{"formula": "Ba-Pt-In compound Ba2PtIn6", "sg": "#164", "xc": "DFT (r2SCAN)", "Ba 5p orbital occupancy per atom": 5.9, "occupied Ba 5p band centre relative to EF [eV]": -13.82, "Pt 5d orbital occupancy per atom": 9.0, "occupied Pt 5d band centre relative to EF [eV]": -3.26, "In 5s orbital occupancy per atom": 1.3, "occupied In 5s band centre relative to EF [eV]": -5.17}
{"formula": "Sr-Pd-Cu-In compound Sr2PdCuIn4", "sg": "#38", "xc": "DFT (r2SCAN)", "In 5p orbital occupancy per atom": 2.4, "occupied In 5p band centre relative to EF [eV]": -2.44}
{"formula": "Ti-Ni-Ga compound TiNi6Ga", "sg": "#123", "xc": "DFT (r2SCAN)", "Ti 3d orbital occupancy per atom": 3.0, "occupied Ti 3d band centre relative to EF [eV]": -2.74, "Ni 3d orbital occupancy per atom": 8.9, "occupied Ni 3d band centre relative to EF [eV]": -2.01, "Ga 4s orbital occupancy per atom": 1.3, "occupied Ga 4s band centre relative to EF [eV]": -7.51}
{"formula": "Ta-Co-Rh compound Ta2Co3Rh3", "sg": "#47", "xc": "DFT (r2SCAN)", "Ta 5d orbital occupancy per atom": 3.9, "occupied Ta 5d band centre relative to EF [eV]": -3.34, "Co 3d orbital occupancy per atom": 7.8, "occupied Co 3d band centre relative to EF [eV]": -2.14, "Rh 4d orbital occupancy per atom": 8.3, "occupied Rh 4d band centre relative to EF [eV]": -3.14}